Simulation summary

[DFT (r2SCAN)] HfMg6S8 in Fm-3m, No. 225: bulk modulus = 68 GPa
[PET-OMat-S (machine-learned potential)] Gd3C in Immm: bulk modulus = 43 GPa
[r2SCAN+rVV10] TeS2O8 in C2/m, No. 12: bulk modulus = 26 GPa
[DFT (r2SCAN)] CoPt2 in P-3m1: bulk modulus = 234 GPa